cubic PdAsS (space group P2_13) | DFT-r2SCAN | rms electron speed at EF: 0.32 ×10⁶ m/s | Fermi-level density of states g(EF) summed over spin: 0.60 per eV per atom | electron–phonon transport coupling constant λtr: 0.51 | phonon energy at which the cumulative transport electron-phonon coupling reaches half its total: 23 meV | phonon energy ħω below which 50% of the resistivity ρ(77 K) arises: 14 meV
D019 Ir3Mo | DFT-r2SCAN | rms electron speed at EF: 0.55 ×10⁶ m/s | electron–phonon coupling-weighted log-average phonon energy ħω_log: 19 meV | ħω̄_2: 20 meV | electron-phonon coupling constant λ times mean square phonon energy: 160 meV² | phonon energy at which the cumulative electron-phonon coupling λ(ω) reaches half its total: 19 meV | energy of the highest-frequency phonon mode: 32 meV
fcc Ce | DFT-r2SCAN | rms electron speed at EF: 0.37 ×10⁶ m/s | electron–phonon coupling-weighted log-average phonon energy ħω_log: 10 meV | ħω̄_2: 12 meV | electron-phonon coupling constant λ times mean square phonon energy: 34 meV² | phonon energy at which the cumulative electron-phonon coupling λ(ω) reaches half its total: 10 meV | energy of the highest-frequency phonon mode: 18 meV
orthorhombic Zr3SiC (space group Cmcm) | DFT-r2SCAN | rms electron speed at EF: 0.43 ×10⁶ m/s | electron–phonon coupling-weighted log-average phonon energy ħω_log: 24 meV | ħω̄_2: 31 meV | electron-phonon coupling constant λ times mean square phonon energy: 370 meV² | phonon energy at which the cumulative electron-phonon coupling λ(ω) reaches half its total: 22 meV | energy of the highest-frequency phonon mode: 74 meV
tetragonal CuLa2Sb4 (space group P-4m2) | DFT-r2SCAN | rms electron speed at EF: 0.80 ×10⁶ m/s | electron–phonon coupling-weighted log-average phonon energy ħω_log: 9.8 meV | ħω̄_2: 12 meV | electron-phonon coupling constant λ times mean square phonon energy: 52 meV² | phonon energy at which the cumulative electron-phonon coupling λ(ω) reaches half its total: 10 meV | energy of the highest-frequency phonon mode: 26 meV
alpha-Hf | PBEsol with spin–orbit coupling | rms electron speed at EF: 0.43 ×10⁶ m/s | electron–phonon coupling-weighted log-average phonon energy ħω_log: 11 meV | ħω̄_2: 12 meV | electron-phonon coupling constant λ times mean square phonon energy: 60 meV² | phonon energy at which the cumulative electron-phonon coupling λ(ω) reaches half its total: 11 meV | energy of the highest-frequency phonon mode: 20 meV
hexagonal Bi2CoHf6 (space group P-62m) | PBEsol with spin–orbit coupling | rms electron speed at EF: 0.37 ×10⁶ m/s | electron–phonon coupling-weighted log-average phonon energy ħω_log: 10 meV | ħω̄_2: 14 meV | electron-phonon coupling constant λ times mean square phonon energy: 83 meV² | phonon energy at which the cumulative electron-phonon coupling λ(ω) reaches half its total: 9.2 meV | energy of the highest-frequency phonon mode: 27 meV
tetragonal Nb3Se2 (space group I4/mmm) | DFT-r2SCAN | rms electron speed at EF: 0.63 ×10⁶ m/s | electron–phonon coupling-weighted log-average phonon energy ħω_log: 17 meV | ħω̄_2: 20 meV | electron-phonon coupling constant λ times mean square phonon energy: 160 meV² | phonon energy at which the cumulative electron-phonon coupling λ(ω) reaches half its total: 18 meV | energy of the highest-frequency phonon mode: 35 meV